Calculated properties

Q: What does DFT (r2SCAN) give for Cs3Bi7Se12 [Cm]?
A: The net magnetic moment is 0.00 μB/atom.

Task: estimate the WC result for MoCuF$_6$ [R-3].
Answer: net magnetic moment 0.12 μB/atom

Task: estimate the DFT (r2SCAN) result for Ta$_2$La$_5$O$_{12}$ [C2/m].
Answer: net magnetic moment 0.00 μB/atom

Q: What does DFT (r2SCAN) give for GaFe$_2$La [Pmma]?
A: The net magnetic moment is 1.05 μB/atom.

Q: What does r2SCAN+SOC give for Zr2VS4Te2 [Cm]?
A: The net magnetic moment is 0.15 μB/atom.

Q: What does r2SCAN+U give for PuK$_2$RbI$_6$ [R3]?
A: The net magnetic moment is 0.50 μB/atom.

Task: estimate the r2SCAN+rVV10 result for ZrYAsS$_5$ [P-1].
Answer: net magnetic moment 0.00 μB/atom

Q: What does r2SCAN+D3(BJ)-ATM give for ReNaF$_6$ [Fm-3m]?
A: The net magnetic moment is 0.25 μB/atom.